Computed values

We ran PBEsol on Cu2MnHfS4 in I-42m and found that its cell volume is 309.2 Å³ and its number of formula units Z is 2.